orthorhombic YCo2Si2 [No. 69], lattice fixed to that of UCo2Si2 by PBEsol+DMFT => electronic heat capacity coefficient γ 8.595 mJ/(mol K²)
rhombohedral WVTe4 [No. 160] by PBEsol+DMFT => electronic heat capacity coefficient γ 19.968 mJ/(mol K²)